Calculated properties

Nb5MnAu4 [P4/mmm, no. 123] by PET-OMat-S (machine-learned potential) -> unit-cell volume (Z = 1) 171.7 Å³
ilmenite-type ZnSnO3 by DFT (PBE) -> volume of the conventional unit cell (hexagonal axes, 30 atoms) 358.0 Å³
RuCuGa2 [P4/mmm] by DFT (r2SCAN) -> cell volume 53.56 Å³, number of formula units Z 1, volume per atom 13.39 Å³
BeLi2SiTe4 [I-4, no. 82] by DFT (r2SCAN) -> unit cell volume (16 atoms) 441.0 Å³, volume per atom 27.56 Å³
BaSrSi4 [P2/m, no. 10] by DFT (r2SCAN) -> unit cell volume 147.5 Å³, number of formula units Z 1
Co21Ni2Pt [Immm] by EAM (force field) -> unit cell volume 539.6 Å³, number of formula units Z 2
Cs3SbO4 [Pnma, no. 62] by DFT (r2SCAN) -> conventional cell volume (32 atoms) 817.6 Å³
ordered Hf0.5Zr0.5O2 [Pban, no. 50] by SevenNet-l3i5 (machine-learned potential) -> unit cell volume 138.0 Å³, number of atoms in the cell 12
CaF2-type NiSi2 by DFT (r2SCAN) -> unit cell volume (Z = 4) 156.1 Å³, volume per atom 13.01 Å³
Np4Ru7Sb6 [Im-3m, no. 229] by DFT (r2SCAN) -> unit cell volume 675.6 Å³, number of atoms in the cell 34, volume per atom 19.87 Å³
Sr5GeP2 [Pnma, no. 62] by hybrid DFT (HSE06) -> volume of the unit cell (32 atoms) 1053 Å³
FeCo2Pd [P4mm, no. 99] by PET-OMat-S (machine-learned potential) -> unit cell volume (4 atoms) 49.33 Å³
Hf4CuAl4C7 [R-3m, no. 166] by DFT (r2SCAN) -> volume of the conventional unit cell (hexagonal axes) 581.8 Å³, number of atoms in the cell 48
Sc3In2N5 [Immm] by PET-OMat-S (machine-learned potential) -> unit cell volume (20 atoms) 242.8 Å³
SrIr2SnAs [P4/nmm, no. 129] by DFT (r2SCAN) -> unit cell volume 200.6 Å³, number of atoms in the cell 10
InSnS3 [P-31m, no. 162] by r2SCAN+D3(BJ) -> cell volume V (Z = 2) 245.6 Å³, volume per atom 24.56 Å³
SnZnSSe [P63mc, no. 186] by DFT (PBEsol) -> unit cell volume (Z = 2) 215.4 Å³, volume per atom 26.92 Å³
Fe2B2O5 [P-1] by vdW-DF3-opt2 -> cell volume 172.8 Å³, number of formula units Z 2
MgY4ScFe2 [R-3m, no. 166] by DFT (PBE) -> unit cell volume (hexagonal axes, Z = 3) 569.5 Å³
rhombohedral LaNiO3 by r2SCAN+U -> unit-cell volume (hexagonal axes) 341.4 Å³, number of formula units Z 6
gamma-FeO(OH) [Cmc21, no. 36] by r2SCAN+U+rVV10 -> unit cell volume (16 atoms) 147.4 Å³
Pt3TeS2Se3 [Cm, no. 8] by r2SCAN+D3(BJ) -> unit cell volume (18 atoms) 378.9 Å³, volume per atom 21.05 Å³
TaWRu3Co3 [P4mm, no. 99] by SevenNet-0 (machine-learned potential) -> conventional cell volume (8 atoms) 107.0 Å³
Ca5LaCoGe5 [P21/m, no. 11] by DFT (r2SCAN) -> unit-cell volume 607.0 Å³, number of atoms in the cell 24